Computed values

Lu12O28Sb3Ta (C2/m) by r2SCANh → magnetic moment 0.00 μB/formula unit
MoNO7Se (P21/c) by r2SCAN+rVV10 → magnetic moment 0.00 μB/formula unit
CrPd2Zn (Fmmm) by hybrid DFT (HSE06) → magnetic moment 0.00 μB/formula unit
K2O4Rb2Rh (C2/m) by DFT (r2SCAN) → magnetic moment 0.00 μB/formula unit
NaO9OsSr2Tc2 (P-3) by DFT (r2SCAN) → magnetic moment 0.00 μB/formula unit
PrRu4P12 (Im-3) by vdW-DF2 (remark: 4f moments left out) → magnetic moment 0.00 μB/formula unit
MgAl2S4 (magnesium thioaluminate) (Pmn21) by DFT (r2SCAN) → magnetic moment 0.00 μB/formula unit
Al8O14Si (Pmc21) by DFT (r2SCAN) → magnetic moment 0.00 μB/formula unit
Rh2Sb (Fm-3m) by DFT (r2SCAN) → magnetic moment 0.00 μB/formula unit
Cr4TiZr (P-3m1) by DFT (PBEsol) → magnetic moment 0.00 μB/formula unit
Sc4Pd3Sn (Im-3m) by DFT (r2SCAN) → magnetic moment 0.00 μB/formula unit
Al2NTi2 (P-3m1) by DFT (PBEsol) → magnetic moment 0.00 μB/formula unit